Computed values

1. NbPt2Al (space group Fm-3m): r²SCAN cell volume (Z = 4) 255.5 Å³
2. Mg4HfAg5 (space group P4/mmm, #123): r²SCAN unit-cell volume 183.0 Å³, number of atoms in the cell 10
3. MgSc2TiS6 (space group R-3, #148): r²SCAN unit-cell volume (hexagonal axes, Z = 3) 616.5 Å³
4. Cr3C2N (space group R-3m): GGA-PBE unit cell volume (hexagonal axes, 18 atoms) 148.3 Å³
5. TaCoGe (space group P4_2/mmc, #131): r²SCAN unit-cell volume 94.26 Å³, number of atoms in the cell 6
6. silica (space group P1, #1): Tersoff (force field) cell volume (12 atoms) 223.8 Å³
7. HfMoSe3Te (space group P3m1, #156): rVV10 unit cell volume (Z = 1) 147.0 Å³
8. Mg3Cd2O5 (space group R-3m): PET-OMat-S (machine-learned potential) unit cell volume (hexagonal axes) 337.1 Å³, number of atoms in the cell 30
9. NbAu4 (space group R-3m, #166): r²SCAN unit cell volume (hexagonal axes) 263.9 Å³, number of formula units Z 3, volume per atom 17.60 Å³
10. Cs2ZnGe3S8 (space group P2_1/c, #14): GGA-PBE unit cell volume 1734 Å³, number of atoms in the cell 56
11. Gd2AsP5 (space group C2/m, #12): PBE+U conventional cell volume 635.8 Å³, number of formula units Z 4, volume per atom 19.87 Å³
12. YRh2Sn (space group I4/mmm, #139): DFT-LDA cell volume V (8 atoms) 137.8 Å³, volume per atom 17.23 Å³
13. Mn5SiB2 (space group I4/mcm, #140): GGA-PBEsol unit-cell volume (Z = 4) 303.7 Å³
14. InGa3PSb3 (space group Pmm2): PET-MAD-S 1.6 (machine-learned potential) unit cell volume 222.8 Å³, number of formula units Z 1
15. EuCu5Ni4Sn4 (space group I4/mcm, #140): PBE+U unit-cell volume (Z = 4) 915.6 Å³, volume per atom 16.35 Å³
16. Li2B (space group R-3m, #166): GGA-PBEsol conventional cell volume (hexagonal axes, 18 atoms) 255.6 Å³
17. ReO3Cl (space group Immm): r2SCAN+rVV10 cell volume 350.0 Å³, number of atoms in the cell 20
18. Cr3BC2 (space group P63mc): GGA-PBE cell volume (12 atoms) 114.1 Å³
19. Ir2PdNiSi4 (space group Pm, #6): MACE-MPA-0 (machine-learned potential) unit cell volume (Z = 1) 112.3 Å³, volume per atom 14.03 Å³
20. La3Ni2S6 (space group I4/mmm): r2SCAN+rVV10+SOC volume of the unit cell (22 atoms) 476.6 Å³
21. VAu2 (space group Immm, #71): r²SCAN (remark: doubtful: it relaxed to a cell whose proportions differ from the given one's by over 8%) volume of the unit cell (6 atoms) 100.5 Å³, volume per atom 16.74 Å³
22. magnesium fluoride (space group Pnma, #62): GGA-PBE volume of the unit cell (Z = 4) 130.7 Å³, volume per atom 10.90 Å³
23. K2CuF4 (space group I4/mmm): GGA-PBEsol (remark: not the ground state) volume of the unit cell 210.4 Å³, number of formula units Z 2
24. BaSnF6 (space group R-3): PET-MAD-S 1.6 (machine-learned potential) unit cell volume (hexagonal axes, Z = 3) 350.6 Å³, volume per atom 14.61 Å³
25. Cs2AgF4 (space group Cmce, #64): HSE cell volume V (28 atoms) 620.5 Å³
26. Nb3Co2Si3 (space group Cmcm, #63): GGA-PBE volume of the conventional unit cell (Z = 4) 447.7 Å³
27. chalcopyrite copper aluminum ditelluride: rVV10 unit cell volume (16 atoms) 457.3 Å³, volume per atom 28.58 Å³
28. Na3Li9Ag6BiSb5 (space group P-4m2, #115): r²SCAN cell volume V 463.2 Å³, number of formula units Z 1
29. Tl2MoO6 (space group P2/c, #13): r²SCAN unit cell volume 480.6 Å³, number of formula units Z 4, volume per atom 13.35 Å³
30. KVW3O12 (space group P1): r²SCAN cell volume V 265.7 Å³, number of formula units Z 1
31. Ga2Sn2O5 (space group P2/c, #13): r2SCAN+rVV10 unit cell volume (18 atoms) 254.9 Å³
32. AsSeBr (space group P63mc): PET-OMat-S+D3(BJ) (machine-learned potential) unit cell volume (6 atoms) 153.9 Å³